SrPb₃O₄ [No. 6] by r2SCAN+rVV10 => avg. distance from Pb to its 4 NNs 2.360 angstrom, avg. distance from Sr to its 4 NNs 2.554 angstrom